First-principles data

BiAgCs₂Br₆ (Fm3̄m, no. 225) was studied in PBEsol, where its cell volume V (Z = 4) equals 1400 Å³ and its volume per atom equals 35.01 Å³.

Within r2SCAN, TaScBa₂O₆ (P4/mmm, no. 123) is found to have a cell volume of 140.6 Å³, a number of atoms in the cell of 10 and a volume per atom of 14.06 Å³.

TlSc₂C (P3̄m1, no. 164) was studied in r2SCAN, where its conventional cell volume (Z = 1) equals 74.32 Å³.

Within OFR2, AuPtNb₂ (Cmmm, no. 65) is found to have a unit cell volume of 131.4 Å³ and a number of atoms in the cell of 8.